Calculated properties

1. Ti2Co (Fd-3m), (111) surface, ending in 3 Ti over Co and, on the other side, ending in Co over 3 Ti: r²SCAN mean surface excess energy per unit area 2.16 J/m2, isotropic part of the mean tensile surface stress 2.3 N/m
2. orthorhombic TaVW (101) surface (Imma), outermost layer half a plane of Ta, subsurface V and, on the other side, outermost layer half a plane of Ta, subsurface VW2: r²SCAN mean surface excess energy per unit area 3.60 J/m2, isotropic part of the mean tensile surface stress 2.3 N/m
3. HfZr2Si2 (P4/mbm), (110) surface, ending in half a plane of Si over Zr and, on the other side, ending in half a plane of Si over Zr2Si2: r²SCAN mean surface excess energy per unit area 2.26 J/m2, isotropic part of the mean tensile surface stress 1.9 N/m
4. orthorhombic Ba2TmCu3O7 (011) surface (Pmmm), outermost layer O, subsurface O and TmCu and, on the other side, outermost layer Ba, subsurface Cu: r²SCAN mean surface excess energy per unit area 1.25 J/m2, isotropic part of the mean tensile surface stress 2.3 N/m